DFT results

Sn7S5Se2 [C2/m]
functional: r2SCAN
volume per atom: 25 Å³/atom